Simulation summary

According to r2SCAN meta-GGA, ordered ZnIn2Se3.75S0.25 in P3m1 has a D_calc of 5.37 g/cm^3, a signed distance to the hull of all other phases (positive above) of 70 meV per atom and an atomisation energy per atom of 3.05 eV atom⁻¹.
According to r2SCAN meta-GGA, orthorhombic LaTiO3 in Pnma has a D_calc of 6.27 g/cm^3, a signed distance to the hull of all other phases (positive above) of -18 meV per atom and an atomisation energy per atom of 6.95 eV atom⁻¹.
According to r2SCAN+rVV10, CsKSn2O3 in R-3m has a D_calc of 4.60 g/cm^3 and an atomisation energy per atom of 4.07 eV atom⁻¹.
At the HSE06 hybrid DFT level, La5BiTi6Sb6O36 in C2 shows a D_calc of 5.71 g/cm^3 and a signed distance to the hull of all other phases (positive above) of 4 meV per atom.